Computed values

tetragonal SnTi2Sr3O9 in P4/mmm
functional: DFT-PBEsol
volume of the conventional unit cell (15 atoms): 185.1 Å³
volume per atom: 12.34 Å³

Li2ZrF6 in R-3
functional: HSE06+D3
volume of the unit cell (hexagonal axes): 324.0 Å³
number of formula units Z: 3